First-principles data

crystal, symmetry, system, functional, remark, result
NaLiTe, Pnma, "P substitutional on Te (PTe), 1 in 8", PBEsol, -, lattice constant a 7.535 Å; lattice constant b 4.508 Å; lattice constant c 8.230 Å; mean distance from the doped site to its 9 nearest neighbours 2.879 Å; change in volume per atom -2.946 %
AgTiWO₆, C2/c, -, r2SCAN, -, Neel temperature 72 K; mean field temperature 114 K; Curie Weiss temperature -96 K; magnon bandwidth 75 meV; fastest magnon speed 61 km/s; slowest magnon speed 19 km/s
Ti₂Ni₂GaBi, I4̄2d, -, r2SCAN + spin-orbit coupling, -, valence spin splitting 2 meV; conduction spin splitting 11 meV; conduction spin splitting coefficient α 0.25 eV Å
Si₂₄Ca₁₄.₁O₆₂ glass, -, -, r2SCAN+rVV10, a learned potential made the glass; this method failed its lab check; its conductivities tend to be low, Allen-Feldman thermal conductivity at 300 K 0.824 W/(m K); thermal diffusivity at 300 K 0.417 mm²/s
C₁₈H₂₈N₄O₂S₂Si, P1̄, -, r2SCAN+rVV10, -, field gradient Vzz (Si) 1.65 ×10²¹ V/m²; field gradient's asymmetry (Si) 0.57; field gradient Vzz (O) 13.2 ×10²¹ V/m²; field gradient's asymmetry (O) 0.46; quadrupole coupling size (O) 8.16 MHz; highest NQR line (O) 2.36 MHz
PrAu₃In₂, P6₃/mmc, -, PBEsol, 4f moments left out, magnetic moment 0.00 μB/atom
Fe₂Pt, C2/m, -, PBEsol+DMFT, -, largest lasting moment of a d shell in the paramagnet 2.516 μB; largest instantaneous moment of a d shell 2.763 μB
SrInF₅, C2/c, -, r2SCAN, -, vibrational free energy (50 K) 42 meV/atom; vibrational free energy (100 K) 39 meV/atom; vibrational free energy (200 K) 22 meV/atom; vibrational free energy (298 K) -5 meV/atom; vibrational free energy (600 K) -126 meV/atom; vibrational free energy (1000 K) -346 meV/atom
C₁₈H₂₀B₂F₆MnN₁₂Sb, P1̄, -, r2SCAN+rVV10, -, distance to the next valence band of its spin 1.17 eV; distance to the valence top of the other spin 1.16 eV
GaBAs2, Fmm2, "neutral As-on-Ga antisite (site 2 of 2), 32-atom cell", HSE06, -, computed widest gap near the Fermi level 0.770 eV; computed gap between filled and empty levels 0.770 eV
Ti₂FeIr₂CuIn₂, P4̄m2, -, r2SCAN, -, nearest neighbours (Ti–Fe) 2.69 Å; nearest neighbours (Ti–Ir) 2.69 Å; nearest neighbours (Cu–In) 2.70 Å; nearest neighbours (Ir–In) 2.70 Å
Ca₃InO₄, Pm3̄m, "wavelength: 633, thickness: 10", PBEsol, -, contrast of the reflectance between polarisations at 633 nm 0 points; mean absorption of a small sphere in water from 400 to 700 nm 5.2 μm² per μm³; mean absorption of a small sphere in water from 700 to 1350 nm 26.1 μm² per μm³; mean ε2 of the transitions between bands from 800 to 2500 nm 0.0
Bi₃ScS₆, P2₁/m, -, r2SCAN+rVV10, -, energy above hull 84 meV/atom; cohesive energy 3.84 eV/atom; density 5.95 g/cm³; formation energy with spin-orbit coupling -0.720 eV/atom
C₁₄H₁₇NO₂, P2₁, -, r2SCAN+rVV10, -, nearest neighbours (H–O) 0.98 Å; nearest neighbours (C–H) 1.08 Å; nearest neighbours (C–O) 1.24 Å; nearest neighbours (C–N) 1.35 Å; nearest neighbours (C–C) 1.39 Å
1T-tantalum ditelluride, P3̄m1, -, HSE06+D3(BJ), -, lowest optical phonon at the zone centre (negative if imaginary) 124.5 cm⁻¹
Na2Pd3O4, Immm, -, DD-RSH-CAM, -, computed smallest direct gap 2.889 eV
Ag₃Mn₃VS₈, R3̄m, -, HSE06, -, computed gap of one spin 2.42 eV
"largely disordered Hf₃Ir/a-HfSiO₄ interface, with 7 O/nm² at the interface", -, -, r2SCAN, a learned potential made the glass, work function of the parted electrode 3.869 eV
BiSbP, P1̄, -, r2SCAN+rVV10, -, absorption of a small sphere in water (400 to 700 nm) 11 μm²/μm³; absorption of a small sphere in water (700 to 1350 nm) 3.3 μm²/μm³
La₂Pd₆BAs, R3̄m, -, r2SCAN, -, mean Bader basin volume (La) 21.4 Å³; mean Bader basin volume (Pd) 19.3 Å³; mean Bader basin volume (B) 6.1 Å³; mean Bader basin volume (As) 19.7 Å³
Ag2BiSbTe4, I-4m2, -, r2SCAN+rVV10, -, wavelength (dip in reflectance) 570 nm; reflectance (dip in reflectance) 64 %
Cd₂Zn₅S₆Te, R3m, "neutral S monovacancy (VS) (site 5 of 6), 42-atom cell, from the pure elements", MS-PBEl, doubtful: it includes the strain energy of another functional's geometry, formation energy 3.08 eV
tetragonal silver(I) iodide, -, -, r2SCAN+rVV10, -, vibrational free energy (50 K) 10 meV/atom; vibrational free energy (100 K) -2 meV/atom; vibrational free energy (200 K) -43 meV/atom; vibrational free energy (298 K) -95 meV/atom; vibrational free energy (600 K) -300 meV/atom; vibrational free energy (1000 K) -632 meV/atom
Sr₃YIrO₆, R3̄c, -, r2SCAN, -, mean static permittivity 13.3; mean polar phonon 50 meV; mean phonon 36 meV
Y₂PdZn₂, C2/m, -, r2SCAN, -, reflectance (450 nm) 48 %; reflectance (550 nm) 60 %; reflectance (633 nm) 66 %; reflectance (650 nm) 67 %
Ga2BNP2, Cm, -, MACE-MPA-0 (machine-learned potential), -, elastic Debye temperature 428.3 K
Na₂BeBr₄, Pnma, -, r2SCAN+rVV10, -, energy above hull 0.0 meV/atom; cohesive energy 3.24 eV/atom; density 3.28 g/cm³
AlSiCN, P3m1, -, r2SCAN, -, highest polar longitudinal frequency 981 cm-1
V₃AsO₉, Cc, -, r2SCAN shifted to the HSE06 gap, -, refractive index at long wavelengths 1.93; electronic permittivity 3.73; refractive index at 589 nm 2.01; birefringence at long wavelengths 0.039; birefringence at 589 nm 0.049; Abbe number 15
6H-cesium nickel trifluoride, P6₃/mmc, -, r2SCAN+U, -, electron mass (in the ab plane) 4.5 m_e; electron mass (along c) 21 m_e
La₃Pd₂Al₄, C2/m, -, r2SCAN, -, formation energy -0.69 eV/atom
Ag3SbTe3, R3c, -, PET-OMAD-S (machine-learned potential), -, shear modulus (Hill average) 13.28 GPa; Young's modulus (Hill average) 35.60 GPa; elastic constant C11 59.21 GPa; elastic constant C12 36.28 GPa; elastic constant C13 24.69 GPa; elastic constant C33 49.80 GPa